First-principles data

Q: What does r²SCAN with spin-orbit coupling in second variation give for Fe2MnGa (Immm, orthorhombic)?
A: The r2SCAN orbital moment on the atom with the largest magnetic moment is 0.004 μB.

Task: estimate the r²SCAN with spin-orbit coupling in second variation result for MnOs (Pm-3m, cubic).
Answer: r2SCAN orbital moment on the atom with the largest magnetic moment 0.086 μB